Calculated properties

compound, symmetry, method, remark, result
In4Sb3PS4, "Cm, monoclinic", PET-OMAD-S (machine-learned potential), -, unit-cell volume 602.6 Å³; number of formula units Z 2
NiSrTeO6, "P312, trigonal", r2SCAN+rVV10, -, unit-cell volume 117.4 Å³; number of atoms in the cell 9
Pt2PdNiGe4, Pm, WC, -, unit-cell volume (Z = 1) 125.1 Å³
PtMgTeO6, "P321, trigonal", HSE06, -, unit-cell volume 287.0 Å³; number of formula units Z 3
Zr2S3Se, P-6m2, GFN1-xTB (tight binding), doubtful: it relaxed to a cell whose proportions differ from the given one's by over 8%, unit-cell volume 261.0 Å³; number of formula units Z 2
ZrScTlS4, "C2/c, monoclinic", r2SCAN+rVV10, -, unit-cell volume 665.6 Å³; number of formula units Z 4
La2SnO5, Pnma, r²SCAN, -, unit-cell volume 495.0 Å³; number of atoms in the cell 32; volume per atom 15.47 Å³
CdTe5, P2/m, MS1, -, unit-cell volume 185.5 Å³; number of formula units Z 1
Al2ScAg3O6, "C2/m, monoclinic", MACE-MPA-0+D3(BJ) (machine-learned potential), -, unit-cell volume (24 atoms) 289.3 Å³
Be2SrB, "Cmmm, orthorhombic", r2SCAN+rVV10, -, unit-cell volume 128.5 Å³; number of formula units Z 2
Al2ReMn3, "Amm2, orthorhombic", r²SCAN, -, unit-cell volume (12 atoms) 145.3 Å³; volume per atom 12.11 Å³
Al4Rh3Cu, "Im-3m, cubic", PET-OMat-S (machine-learned potential), -, unit-cell volume 215.7 Å³; number of formula units Z 2; volume per atom 13.48 Å³
ordered ZnSe0.8Te0.2, "I-4m2, tetragonal", HSEsol, -, unit-cell volume 468.1 Å³; number of atoms in the cell 20; volume per atom 23.41 Å³
YI2, I4/mmm, r²SCAN, -, unit-cell volume (Z = 2) 209.9 Å³
Mo3Ta4, "P6/mmm, hexagonal", OFR2, -, unit-cell volume 120.5 Å³; number of formula units Z 1
InCaBr3, "R3m, rhombohedral", GGA-PBEsol, -, "unit-cell volume (hexagonal axes, 15 atoms) 542.9 Å³"